When SrBeH₄ (#141) is calculated with DFT (r2SCAN), the density is 2.63 g/cm³ and the cohesive energy is 2.95 eV/atom. When Sb₂O₃ (antimony sesquioxide) (#44) is calculated with DFT (PBE), the density is 4.00 g/cm³, the energy above competing phases is 7 meV/atom and the cohesive energy is 4.23 eV/atom. When Sb2O3 (phase not stated) is measured, the density is 5.5 g/cm³ (specific gravity, commercial pigment or extender grade) and the cohesive energy is 4.0547 eV per atom (0 K). When TmScO₃ (#155) is calculated with DFT (r2SCAN), the density is 6.86 g/cm³ and the energy above competing phases is 60 meV/atom. When CsAu₂Ga (#166) is calculated with DFT (r2SCAN), the density is 8.27 g/cm³, the energy above competing phases is 88 meV/atom, the cohesive energy is 2.88 eV/atom and the states at Fermi level is 0.40 per eV per atom. When Chevrel-phase LaMo₆Se₈ is calculated with DFT (r2SCAN), the density is 7.00 g/cm³, the energy above competing phases is -16 meV/atom, the cohesive energy is 4.76 eV/atom and the states at Fermi level is 0.51 per eV per atom. When LiTlTe (P4/nmm) is calculated with r²SCAN+rVV10, the density is 6.66 g/cm³ and the cohesive energy is 2.89 eV/atom. When perovskite calcium hafnium sulfide is calculated with DFT (r2SCAN), the density is 4.78 g/cm³, the energy above competing phases is 30 meV/atom and the cohesive energy is 5.50 eV/atom. When Ra₂ScNbO₆ (#38) is calculated with DFT (r2SCAN), the density is 7.70 g/cm³ and the cohesive energy is 6.32 eV/atom.